LiRhS2 (space group P-3m1, No. 164) by r²SCAN+D3(BJ)-ATM -> unit cell volume 61.74 Å³, number of formula units Z 1